Compound; Space group; Method; VBM-referenced Fermi energy at the hole-doping limit [eV]; n-type doping limit below the CBM [eV]; Larger of the n-type and p-type doping limits [eV]
AlHg2CuTe4; I-42m, tetragonal; the study of doping limits (r2SCAN+rVV10, against HSE06's band edges); 0.11; 0.36; 0.36